First-principles data

When Ti2Pd9Te [P4/mmm] is calculated with r²SCAN, the electrons per atom (filled shells, Ti 3d) is 2.6, the band centre from the Fermi level (filled shells, Ti 3d) is -2.63 eV, the electrons per atom (filled shells, Pd 4d) is 9.3, the band centre from the Fermi level (filled shells, Pd 4d) is -3.03 eV, the electrons per atom (filled shells, Te 5s) is 1.8 and the band centre from the Fermi level (filled shells, Te 5s) is -12.21 eV.
When Cs2KLuCl6 [Fm-3m] is calculated with LDA (remark: doubtful: it includes the strain energy of another functional's geometry), the energy of formation is -2.30 eV/atom.